Calculated properties

At the DFT (r2SCAN) level, HoTmO2(OH)2 (Pm) (remark: 4f levels left out) shows an energy above hull of 1 meV/atom and a density of 7.85 g/cm³.